Calculated properties

| formula | symmetry | theory | result |
|---|---|---|---|
| SrAg2ZrTe4 | Cmm2 | DFT-PBE | unit cell volume (Z = 2) 525.1 Å³ |
| Cd2PI | P3m1 | DFT-PBEsol | unit cell volume 123.3 Å³; number of atoms in the cell 4; volume per atom 30.82 Å³ |
| Ti3MoN2 | Pc | PET-OMat-S (machine-learned potential) | unit cell volume 150.1 Å³; number of formula units Z 2 |
| CrAg4 | P-1 | DFT-PBEsol | unit cell volume 81.92 Å³; number of formula units Z 1; volume per atom 16.38 Å³ |
| Cs2Cu2HfSe4 | C222 | DFT-PBEsol | unit cell volume (Z = 2) 493.4 Å³ |
| Fe2V3NiO8 | Cm | PBE+U | unit cell volume 313.0 Å³; number of atoms in the cell 28 |
| FeMn2S4 | C2/m | DFT-PBEsol | unit cell volume (Z = 2) 177.7 Å³; volume per atom 12.69 Å³ |
| HfTi3O8 | Cmmm | SevenNet-l3i5 (machine-learned potential) | unit cell volume (24 atoms) 235.0 Å³ |
| SnGe3SSe3 | Pm | DFT (LDA) | unit cell volume 180.1 Å³; number of formula units Z 1 |
| AgGaTeS | Cc | r²SCAN+rVV10 | unit cell volume (16 atoms) 405.4 Å³ |
| Ce2FeAlO6 | P4/mmm | DFT-PBE | unit cell volume (10 atoms) 110.1 Å³; volume per atom 11.01 Å³ |
| TaMoO4 | P-1 | DFT-HSE06 | unit cell volume (12 atoms) 159.2 Å³ |
| Sc4GaTeSe2 | P2/m | DFT-r2SCAN | unit cell volume (Z = 1) 175.8 Å³; volume per atom 21.97 Å³ |
| Al5AgS8 | F-43m | PET-MAD-S 1.6 (machine-learned potential) | unit cell volume (Z = 4) 1036 Å³; volume per atom 18.50 Å³ |
| rutile HfO2 | P42/mnm | DFT-PBEsol | unit cell volume 74.02 Å³; number of atoms in the cell 6 |
| InGa7Se7S | P3m1 | r²SCAN+D3(BJ) | unit cell volume 395.0 Å³; number of formula units Z 1 |
| Nb2AsP | Pc | PET-OMAD-S (machine-learned potential) | unit cell volume 131.2 Å³; number of formula units Z 2 |
| SrCaBi2O6 | R3 | DFT-HSE06 | unit cell volume (hexagonal axes) 458.7 Å³; number of formula units Z 3; volume per atom 15.29 Å³ |
| PtNi2 | I4/mmm | SevenNet-l3i5 (machine-learned potential) | unit cell volume 76.31 Å³; number of formula units Z 2 |
| KSbBr2Cl2 | P2/c | r²SCAN+rVV10 | unit cell volume (12 atoms) 378.5 Å³ |
| IrAlO4 | P-42_1m | MACE-MPA-0 (machine-learned potential) | unit cell volume 121.4 Å³; number of atoms in the cell 12 |
| LaAg8Sn3 | P3m1 | DFT-r2SCAN | unit cell volume 252.4 Å³; number of atoms in the cell 12 |
| NiFe | R-3m | DFT-PBEsol | unit cell volume (hexagonal axes, 6 atoms) 65.19 Å³ |
| half-Heusler LiMgBi | - | HSEsol | unit cell volume 304.2 Å³; number of atoms in the cell 12 |